{"compound": "GeO₆Si₂", "space_group": "C222", "method": "rigid-ion Morse (force field)", "unit-cell volume (18 atoms) [Å³]": 268.0, "volume per atom [Å³]": 14.89}
{"compound": "CuI₅Na₄", "space_group": "Immm", "method": "DFT (PBEsol)", "unit-cell volume (20 atoms) [Å³]": 603.2}